DFT results

| crystal | space group | system | experiment | functional | remark | total magnetic moment per atom [Bohr magnetons per atom] |
|---|---|---|---|---|---|---|
| BiSc$_{2}$Te$_{3}$ | P$\bar{3}$m1 | - | - | r²SCAN+D4 | - | 0.00 |
| Os$_{2}$OBr$_{8}$ | C2/m | - | - | r²SCAN+rVV10 | - | 0.00 |
| FeSi-type PdGa | - | - | - | revTPSS | - | 0.00 |
| Hg$_{2}$RhV$_{2}$S$_{6}$ | C2/m | - | - | r²SCAN+rVV10 | - | 0.15 |
| LaCo$_{5}$ | Imma | - | LaCo5 (CaCu5 type, P6/mmm): saturation moment per atom 1.18 μB (4.2 K) | DFT (r2SCAN) | - | 1.28 |
| Mg$_{3}$Fe$_{3}$(PO$_{4}$)$_{4}$ | P1 | - | - | r²SCAN+U | - | 0.15 |
| Pu$_{2}$InSi | P4/mmm | - | - | DFT (r2SCAN) | not the ground state | 0.00 |
| Ti$_{3}$GeO | Cmcm | - | - | DFT (r2SCAN) | - | 0.00 |
| La$_{2}$VAlO$_{6}$ | P4/mmm | - | - | DFT-PBEsol | - | 0.20 |
| PtCrGeO$_{6}$ | P4$_{2}$nm | - | - | DFT (r2SCAN) | - | 0.22 |
| Li$_{3}$CoO$_{4}$ | Cmmm | using the Li$_{3}$IrO$_{4}$ cell parameters | - | DFT-PBEsol | - | 0.25 |
| CaGe$_{2}$ | I4$_{1}$/amd | - | - | DFT-PBEsol | - | 0.00 |
| AgMgBeAlTe4 | I-4 | - | - | r²SCAN+rVV10 | - | 0.00 |
| BaV$_{2}$SnO$_{6}$ | P4/mmm | - | - | WC | - | 0.08 |
| CaFe$_{2}$F$_{10}$ | Pc | - | - | r²SCAN+U | - | 0.00 |
| CuPdO$_{3}$ | Cmc2$_{1}$ | - | - | DFT (r2SCAN) | - | 0.20 |
| InSiS$_{3}$ | P$\bar{3}$1m | - | - | hybrid DFT (HSE06) | - | 0.00 |
| SrCrTeO$_{6}$ | P312 | - | - | DFT (r2SCAN) | - | 0.00 |
| Mo2Ta2S5Te3 | P3m1 | - | - | SOGGA | doubtful | 0.03 |
| Rb2AgMnBr5 | Cmc21 | - | - | r²SCAN+U+rVV10 | - | 0.00 |
| V$_{5}$Mo$_{5}$Cr$_{2}$ | C2/m | - | - | DFT (r2SCAN) | - | 0.00 |
| RhCo$_{2}$Sn | P4/mmm | - | - | PBEsol+SOC | - | 0.76 |
| KLiS | P4/nmm | - | - | DFT (r2SCAN) | - | 0.00 |
| CrAl$_{2}$ | Pnma | AFM stacking of FM (010) layers | - | SOGGA | - | 0.00 |
| K3CeSb2Te6 | C2/m | - | - | r²SCAN+rVV10 | - | 0.08 |
| La5Sn2Ge | Pbam | - | - | DFT (r2SCAN) | - | 0.34 |
| GdAu$_{2}$In | Fm$\bar{3}$m | - | - | DFT (r2SCAN) | - | 0.00 |
| SbBSeS$_{3}$ | P2$_{1}$2$_{1}$2$_{1}$ | - | - | r²SCAN+rVV10 | - | 0.00 |
| Sr$_{2}$AuScO$_{4}$ | Pbcn | - | - | DFT (r2SCAN) | - | 0.00 |
| BaSr(O$_{2}$)$_{2}$ | Cmmm | - | - | r²SCAN+rVV10 | - | 0.00 |
| Ba$_{2}$Au$_{3}$Si | Fmmm | - | - | r²SCAN+rVV10 | - | 0.00 |
| ZrV$_{2}$Ru$_{3}$ | P4/mmm | - | - | DFT (r2SCAN) | - | 0.00 |